First-principles data

According to Boltzmann equation in PET-MAD, on a structure that the potential relaxed and DFT didn't, IrGeP in Pmn21 (temperature: 300) has a κ_C/(κ_P + κ_C) at 300 K (phonon BTE, ML potential) of 0.13 %, a MLIP-BTE ratio of four-phonon to total scattering for heat-conducting modes at T = 300 K of 3.7 %, a phonon mean free path at which the normalized cumulative κ_L reaches 0.5 (BTE with an MLFF, T = 300 K) of 84.0 nm, a MLIP lattice thermal conductivity in the a direction at 300 K from the phonon BTE of 20.62 W/(m·K), a lattice thermal conductivity κ_b at 300 K from BTE calculations with an ML potential of 22.50 W/(m·K) and a lattice thermal conductivity κ_L in the c direction at 300 K from the phonon BTE with a machine learning interatomic potential of 26.36 W/(m·K). According to Boltzmann equation in PET-MAD, on a structure that the potential relaxed and DFT didn't, beta-Ga2Se3 in Cc (temperature: 300) has a κ_C/(κ_P + κ_C) at 300 K (phonon BTE, ML potential) of 1.41 %, a MLIP-BTE ratio of four-phonon to total scattering for heat-conducting modes at T = 300 K of 7.9 %, a phonon mean free path at which the normalized cumulative κ_L reaches 0.5 (BTE with an MLFF, T = 300 K) of 79.9 nm, a MLIP lattice thermal conductivity in the a direction at 300 K from the phonon BTE of 5.71 W/(m·K), a lattice thermal conductivity κ_b at 300 K from BTE calculations with an ML potential of 4.48 W/(m·K) and a lattice thermal conductivity κ_L in the c direction at 300 K from the phonon BTE with a machine learning interatomic potential of 6.23 W/(m·K). Experimentally, Ga2Se3 (phase not stated) has a thermal conductivity of 0.5 W/(m K) (298 K).